RPBE run on Ba2LaNbO6 [C2/m, no. 12], (001) biaxial strain, ε = -2% finished: hole effective mass (harmonic mean over directions) = 2.708 m_e